Simulation summary

With LDA, we obtain for hexagonal TaN (space group P6$_{3}$mc) a volume of the conventional unit cell (4 atoms) of 50.14 Å³.
With PBEsol, we obtain for orthorhombic Sn$_{2}$Nb (space group Fddd) a volume of the conventional unit cell (48 atoms) of 1056 Å³ and a volume per atom of 22.00 Å³.
With rVV10, we obtain for C10F22 (space group P-1) (remark: doubtful) a volume of the conventional unit cell (32 atoms) of 354.5 Å³ and a volume per atom of 11.08 Å³.
Calculations on kesterite CdCu$_{2}$GeS$_{4}$ with PBEsol+D3 yield a volume of the conventional unit cell (Z = 2) of 304.5 Å³.